DFT results

[r²SCAN+U] DyMnO3 (space group P63cm): volume of the conventional unit cell = 372.6 Å³, number of atoms in the cell = 30, volume per atom = 12.42 Å³
[PBE+D3(BJ)] Ga2TeSe (space group R3m): volume of the conventional unit cell (hexagonal axes) = 325.5 Å³, number of formula units Z = 3
[r²SCAN+rVV10] alpha-ZnC2O4·2H2O: unit-cell volume (Z = 4) = 463.3 Å³
[r2SCAN] Li4AlRhO6 (space group C2): conventional cell volume (Z = 2) = 203.5 Å³
[r²SCAN+rVV10] Hf2Te3 (space group R3m): unit cell volume (hexagonal axes, 15 atoms) = 437.6 Å³, volume per atom = 29.17 Å³
[PBEsol] VIr3 (space group P63/mmc): unit cell volume (8 atoms) = 108.9 Å³, volume per atom = 13.61 Å³
[PBE0] Na4AlHfSi2O8(PO4) (space group Cc): cell volume (84 atoms) = 1024 Å³
[rev-vdW-DF2] HfSn4S8Se2 (space group C2/m): unit cell volume = 709.8 Å³, number of atoms in the cell = 30, volume per atom = 23.66 Å³
[r2SCAN] Ba2MgGe2 (space group Cmcm): unit cell volume (20 atoms) = 615.4 Å³
[PBEsol] In3Al4P2As5 (space group Cm): volume of the conventional unit cell = 677.4 Å³, number of atoms in the cell = 28
[PET-OMat-S (machine-learned potential)] CoNi3 (space group P4/nmm): unit cell volume (Z = 2) = 86.24 Å³
[PBEsol] AuSn (space group P21/m): volume of the unit cell (4 atoms) = 85.87 Å³, volume per atom = 21.47 Å³
[PET-MAD-S 1.6 (machine-learned potential)] Pb3SSeTe (space group P3m1): unit-cell volume = 182.3 Å³, number of atoms in the cell = 6, volume per atom = 30.39 Å³
[rev-vdW-DF2] TiAl2 (space group Cmmm): conventional cell volume = 190.7 Å³, number of atoms in the cell = 12
[optB88-vdW] Ti2SiAsTe2 (space group P-4m2): unit-cell volume (6 atoms) = 128.9 Å³
[HSE06] Na2IrF6 (space group P-31m): volume of the conventional unit cell = 122.0 Å³, number of formula units Z = 1, volume per atom = 13.55 Å³